Calculated properties

## AuBaO2(11-20) slab in R-3m, 6.3 Å film
r²SCAN results
work function Φ: 4.48 eV

## PdPtTeO6 in P-31c
r²SCAN results
average atomic basin volume of palladium from Bader analysis: 14.6 Å³
average atomic basin volume of platinum from Bader analysis: 12.5 Å³
average atomic basin volume of tellurium from Bader analysis: 8.9 Å³
average atomic basin volume of oxygen from Bader analysis: 11.9 Å³

## amorphous In–Sn–Ga–Zn–O (12.2 at.% In, 10.6 at.% Sn, 9.1 at.% Ga, 7.5 at.% Zn and 60.6 at.% O)
r2SCAN+rVV10 results
remark: a learned potential made the glass; this method failed its lab check; its conductivities tend to be low
Allen-Feldman thermal conductivity at 300 K: 0.806 W/m-K
thermal diffusivity D at T = 300 K: 0.315 mm²/s

## amorphous Hf2Si2N2O5, Si on the O site
HSE results
remark: this method missed its lab check in oxides; a learned potential made the glass
standard deviation of the vertical +2 → +1 trap level above the valence band edge, taken over sites: 0.19 eV
standard deviation of the vertical +1 → +2 trap level above the valence band edge, taken over sites: 0.72 eV
standard deviation of the vertical +1 → 0 trap level above the valence band edge, taken over sites: 0.40 eV
standard deviation of the vertical 0 → +1 trap level above the valence band edge, taken over sites: 0.72 eV
standard deviation of the vertical -1 → 0 trap level above the valence band edge, taken over sites: 0.57 eV
standard deviation of the vertical -2 → -1 trap level above the valence band edge, taken over sites: 0.44 eV

## Ru2Co3 in C2/m, (100) surface, 10.9 Å film
HSE results
net spin moment: 1.88 μB/atom

## Chevrel-phase YMo6S8 in R-3
r²SCAN results
DOS at the Fermi level: 0.37 per eV per atom

## Rh2BaGeP in I4mm
r²SCAN results
reflection dip wavelength λ_dip: 400 nm
reflectance at the dip: 35 %

## In3Au2AgY2Sr in Amm2
r²SCAN results
PDOS(EF) of strontium 4d orbitals per eV per atom of Sr: 0.41
PDOS(EF) of yttrium 4d orbitals per eV per atom of Y: 0.63
PDOS(EF) of silver 4d orbitals per eV per atom of Ag: 0.041
PDOS(EF) of gold 5d orbitals per eV per atom of Au: 0.055
PDOS(EF) of indium 5s orbitals per eV per atom of In: 0.033
PDOS(EF) of indium 5p orbitals per eV per atom of In: 0.36